- Al2Ga2Yb (space group I4/mmm): r2SCAN (remark: metallic, and in good metals electrons carry most of the heat) bulk-to-shear modulus ratio 1.70, longitudinal wave speed c_L 4.44 km/s, S-wave velocity V_S 2.55 km/s, average elastic wave velocity v_m 2.83 km/s, T_Debye 316 K, κ_ph,min 0.74 W/(m·K)
- SnMn2S6 (space group C2/m): r2SCAN+rVV10 mean energy of the filled sulfur 3p states measured from the valence band edge -2.92 eV
- PtCrTi2 (space group P4/mmm), (101) surface plane, Ti termination above Pt: r2SCAN workfunction 3.82 eV
- Y2MnCoSi2 (space group P-4m2): r2SCAN V_zz at the Y nucleus -0.15 ×10²¹ V/m², η of the EFG at Y 0.35, V_zz at the Mn nucleus -1.16 ×10²¹ V/m², η of the EFG at Mn 0.00, magnitude of C_Q(Mn) 9.29 MHz, max. NQR freq. (Mn) 2.79 MHz
- ZnCa2O3 (space group Cmc2_1), substitutional La impurity at the Ca site, growth conditions most conducive to defect formation: r2SCAN with HSE06 band edges ΔE_f(q = +1) with the Fermi energy at the VBM -2.19 eV, ΔE_f(q = 0) with the Fermi energy at the VBM 1.81 eV
- GaTa3 (space group Cmcm): r2SCAN Im ε_inter at ħω = 3 eV 18, Im ε_inter at ħω = 5 eV 13
- AlGa2Sr2 (space group C2/m): r2SCAN volume 26.8 Å³ per atom
- HfZrAl2 (space group Amm2): PBEsol volume 18.9 Å³ per atom
- IrNi2Fe2 (space group P4/nmm): r2SCAN (remark: the magnetic order is undecided) highest magnetic moment on any atom 3.37 μ_B, saturation magnetization 1.26 T, abs((N_↑ − N_↓)/(N_↑ + N_↓)) at E_F 61 %, min(E_non-FM) − E_FM -4 meV per magnetic atom
- Hf4CTe5 (space group C2/m): r2SCAN interband ε_2 averaged over 800–2500 nm 13
- ordered Sr0.75Ca0.25VO3 (space group Cm): HSE06 maximum absolute local magnetic moment on V (atomic-sphere integration) 0.77 μ_B
- 1T-SiTe2 (space group P-3m1): r2SCAN+D4 magnetic moment per atom 0.00 Bohr magnetons per atom
- ordered Li2Zn0.5Cd0.5GeS4 (space group Amm2): BLYP+D3 (remark: doubtful: it includes the strain energy of another functional's geometry) excess enthalpy over a mechanical mixture of I-42m Li2CdGeS4 and I-42m Li2ZnGeS4 4.781 meV atom⁻¹
- PaRb2CsO4 (space group C2/m): r2SCAN average Cs Bader charge 0.81 e, average Rb Bader charge 0.82 e, average Pa Bader charge 2.84 e, average O Bader charge -1.32 e
- SrZnCr(PO4)2 (space group P-1): HSE06 calculated band gap 3.66 eV
- Ba4Sr5 (space group I4/mmm): r2SCAN Ba 5d projected DOS at the Fermi level (states/eV per Ba atom) 1.04, Sr 4d projected DOS at the Fermi level (states/eV per Sr atom) 0.76
- Ga4AsP3 (space group P-43m), P vacancy: HSE06 trap level E_t − E_v (3+/+) 0.15 eV, trap depth E_c − E_t (3+/+) 1.79 eV, trap level E_t − E_v (+/-) 0.85 eV, trap depth E_c − E_t (+/-) 1.09 eV
- double perovskite MoZnBa2O6, H interstitial defect: r2SCAN with HSE06 band edges (remark: further charges may be stable) emission bandwidth at 300 K for hole capture by a center of charge 0 0.61 eV
- PdBi2BaO5 (space group P4/mbm): AM05 volume 14.8 Å³ per atom
- Sc3PuB4O12 (space group C2): r2SCAN electron effective mass m_n* (density of states) 22 mₑ, effective conduction band density of states (300 K) 2.6e+21 cm⁻³, splitting between the lowest CB and the next like-spin CB 0.21 eV, energy offset to the CBM of the other spin channel 1.58 eV, effective hole mass for density of states calculations 19 mₑ, effective density of states in the valence band at 300 K 2.1e+21 cm⁻³
- BiPS4 (space group Ibca): r2SCAN+rVV10 with HSE06 band edges n-type pinning energy below the conduction band minimum 0.42 eV
- ScZrOs2 (space group P4/mmm): r2SCAN magnetic moment per atom 0.00 Bohr magnetons per atom
- Sn2USe4 (space group Pbam): r2SCAN+rVV10 effective density of states in the valence band at 300 K 2.3e+20 cm⁻³, energy separation to the next valence band of the same spin 0.00 eV, absolute energy difference between the majority- and minority-spin VBMs 0.34 eV
- Zr2VSi2 (space group P4/mbm): r2SCAN elastic tensor component C11 245 GPa, elastic tensor component C12 98.7 GPa, elastic tensor component C13 96.0 GPa, elastic tensor component C33 230 GPa, elastic tensor component C44 137 GPa, elastic tensor component C66 99.3 GPa